Simulation summary

At the r²SCAN level, NaZnUN3 [P21/m] shows an energy above hull of 40 meV/atom, a cohesive energy of 4.56 eV/atom, a density of 7.24 g/cm³ and a formation energy with spin-orbit coupling of -0.859 eV/atom.